Simulation summary

niobium chromium selenide (Nb3CrSe6) (P6322); PET-OMat-S (machine-learned potential); cell volume (Z = 2) 408.7 Å³
intermetallic SrMgPdAg (R3m); r²SCAN; cell volume (hexagonal axes) 295.3 Å³; number of atoms in the cell 12